Computed values

Formula & Symmetry & Case & Functional & Remark & Result \\
\hline
K3PmY2Te6 & C2/m & - & r2SCAN+rVV10 shifted to the HSE06 gap & 4f levels left out & calculated optical absorption onset relative to Eg 0.92 eV; direct absorption edge (α = 10 μm⁻¹) 2.93 eV; direct absorption coefficient at 589 nm 0.00 per μm; ideal solar cell efficiency for a 0.5 μm thick absorber with direct absorption only 4.2 % \\
Y5In2Ga2 & Cmce & - & r2SCAN & - & optical dielectric constant (real part, 633 nm) -3.7; absorptive part ε2 of the complex permittivity for 633 nm light 13 \\
Sc4OsCl4 & C2/c & - & r2SCAN & - & energy separation ΔE to the next valence band 0.02 eV \\
Ir4Bi4Te3S & R3 & - & HSE06 & - & calculated bandgap 0.62 eV \\
GaAl2Te3 & C2/m & holes & HSE06 with spin–orbit coupling & - & S at carrier concentration 1e+18 cm⁻³ and T = 600 K 588 uV/K; S at carrier concentration 1e+19 cm⁻³ and T = 600 K 390 uV/K; S at carrier concentration 1e+20 cm⁻³ and T = 600 K 199 uV/K; S at carrier concentration 1e+21 cm⁻³ and T = 600 K 58 uV/K \\
Fe4Co3Ni & P4/mmm & (301) surface & r2SCAN & - & surface formation energy 2.57 J m-2 \\
Ca2Pd3AgGe4 & P-4m2 & - & r2SCAN & - & elastic shear modulus 24.6 GPa; Young's modulus E 67.8 GPa; ν 0.38; density 6.90 g/cm3; bulk modulus −V(∂P/∂V) 92.0 GPa; universal anisotropic index 0.69 \\
Hf2MoSiC4 & P3m1 & - & PBEsol & - & density of electronic states g(E) within roughly 0.2 eV on either side of the Fermi level 0.354 states/eV per atom \\
Zr2TiMoC4 & P-1 & Ge substituting for C (next to 2 Mo, 1 Ti and 3 Zr), 1 in 16 & r2SCAN & - & substitution energy E_sub 2.51 eV \\
YV4Fe8 & I4/mmm & - & r2SCAN with spin–orbit coupling & - & orbital magnetic moment of vanadium with spins along c -0.028 Bohr magnetons; orbital moment μL of Y for spins parallel to the a axis -0.003 Bohr magnetons; orbital moment μL of V for spins parallel to the a axis -0.027 Bohr magnetons \\
Nb7Au & P4/mmm & - & r2SCAN & - & density of electronic states g(E) within roughly 0.2 eV on either side of the Fermi level 0.818 states/eV per atom \\
L12 Ag3Au & Pm-3m & - & r2SCAN & - & total DOS at the Fermi energy calculated with SOC 0.26 per eV per atom \\
a-ZrSiO4 & - & electrons trapped by the film itself & HSE06 & this method failed its lab check; a learned potential made the glass & CTL standard deviation across sites, (0/-1), relative to E_VBM 0.16 eV; CTL standard deviation across sites, (-1/-2), relative to E_VBM 0.47 eV; CTL standard deviation across sites, (0/-2), relative to E_VBM 0.26 eV \\
CaHfTi2O7 & P-1 & vacant titanium site (Va(Ti)), 2i site at (0.08, 0.48, 0.25), under the growth conditions most favorable for the defect & r2SCAN with HSE06 band edges & - & defect formation energy at the valence band maximum (q = +4) 0.64 eV; defect formation energy at the valence band maximum (q = +3) 1.21 eV; defect formation energy at the valence band maximum (q = +1) 3.82 eV; defect formation energy at the valence band maximum (q = 0) 5.27 eV; defect formation energy at the valence band maximum (q = -1) 7.18 eV; defect formation energy at the valence band maximum (q = -2) 8.93 eV \\
BaCo2N2 & I4/mcm & - & r2SCAN & - & bulk modulus 89 GPa \\
ScPSe4 & C2/m & - & r2SCAN+rVV10 & - & elastic shear modulus 12.2 GPa; Young's modulus E 31.4 GPa; ν 0.28; density 4.20 g/cm3; bulk modulus −V(∂P/∂V) 21.0 GPa; universal anisotropic index 4.4 \\